First-principles data

compound	symmetry	functional	remark	result
Ti7Cr	#139	GGA-PBEsol	-	volume per atom 15.7 Å³/atom
Cr(110)/tetragonal HfO2(100)	-	r²SCAN+rVV10 with HSE06 band edges	this method failed a lab check: a barrier's change between two metals on one substrate	n-type Schottky barrier 1.11 eV; p-type Schottky barrier 5.19 eV